With r2SCAN, we obtain for HfZrSnC (P63mc) a (ρλ)_max (worst transport axis) of 21.4 ×10⁻¹⁶ Ω m².

With r2SCAN, we obtain for InNb8O14 (Pbam) a volume per atom of 12.4 Å3/atom.

Calculations on TaFe2B2 (I4/mmm) with r2SCAN yield a Ta 5d PDOS at EF (states/eV/Ta atom) of 0.53, a Fe 3d PDOS at EF (states/eV/Fe atom) of 0.66 and a B 2p PDOS at EF (states/eV/B atom) of 0.13.

Calculations on NaLi2CuS2 (Ibam) with r2SCAN + SOC yield a valence-band spin splitting Δv of 0.00 meV, a spin-splitting parameter α of the valence band of 0.00 eV Å, a CB spin splitting of 0.00 meV and a spin-splitting coefficient αCB of 0.00 eV Å.

Calculations on SiTeS (P21/c) with the Bethe-Salpeter equation for an X-ray absorption spectrum (on r2SCAN's bands) yield a BSE absorption cross-section at the first S K-edge peak of 0.27 Mb.

With r2SCAN, we obtain for Sr8Pd2In (C2/m) a plasma frequency ωp of 2.11 eV, a root-mean-square Fermi velocity of 2.87 ×10⁵ m/s, a figure of merit ρ0λ of 34.6 ×10⁻¹⁶ Ω m², a smallest intraband plasma frequency of 1.94 eV, a highest plasma frequency ωp in any direction of 2.28 eV and a resistivity–mean free path product along the best axis of 30.1 ×10⁻¹⁶ Ω m².

Calculations on C14H8CuN4S2 (C2/c) with r2SCAN+rVV10 yield a me* (DOS) of 15 mₑ, an effective density of states in the conduction band at 300 K of 1.4e+21 cm^-3, a gap to the next-higher conduction band in the same spin channel of 0.00 eV, a separation between Ec↑ and Ec↓ of 0.70 eV, a hole mass of 13 mₑ and a hole DOS mass mdh of 6.3 mₑ.

With vdW-DF-C09, we obtain for Ga2Al2Te3Se3 (Cm) a volume per atom of 26.0 Å3/atom.

With PET-OMAD-S (machine-learned potential), we obtain for LaGa6AlN8 (P-42m) a lowest zone-center optical phonon frequency (negative if imaginary) of 83.45 cm-1, a lattice thermal conductivity (κxx + κyy + κzz)/3 at 300 K of 12.36 W/(m·K), a κ_lat ⊥ c at 300 K of 14.56 W/(m·K), a κL along the c axis at 300 K of 7.958 W/(m·K) and an orientation-averaged phonon thermal conductivity at 300 K for isotopically pure material of 12.78 W/(m·K).

With HSE06, we obtain for RhPdAs (P4/nmm) (uniaxially strained by +1.6% along [100]) a volume per atom of 15.4 Å3/atom.

With r2SCAN+U, we obtain for Ba2ThMoO6 (I4/m) an E above hull of 51 meV/atom, a density of 7.28 g/cm³ and a formation energy with SOC of -3.152 eV atom⁻¹.

Calculations on ScInIrO6 (P-31c) with r2SCAN yield an E above hull of 67 meV/atom, an energy of cohesion of 5.24 eV atom⁻¹, a density of 6.97 g/cm³ and a formation energy with SOC of -1.847 eV atom⁻¹.